Calculated properties

| compound | symmetry | theory | CIE 1976 lightness | CIE 1976 a* coordinate | CIELAB yellow-blue coordinate b* | colour coordinate C* (CIELAB) |
|---|---|---|---|---|---|---|
| SrAg2Zn2 | P4/nmm | r2SCAN | 91 | -1 | 2 | 2 |